Calculated properties

Q: What does r2SCAN+rVV10 give for C12H9Br2NO2S (P-1)?
A: The magnitude of CQ(S) is 8.82 MHz and the highest NQR transition frequency for S is 4.44 MHz.

Task: estimate the r2SCAN+rVV10 result for K2HfSeS2 (Cmcm).
Answer: magnitude of CQ(Hf) 1108 MHz, highest NQR transition frequency for Hf 233 MHz, Vzz(Se) -3.54 ×10²¹ V/m², electric field gradient asymmetry η at the selenium nucleus 0.17, Vzz(S) 0.21 ×10²¹ V/m² and electric field gradient asymmetry η at the sulfur nucleus 0.79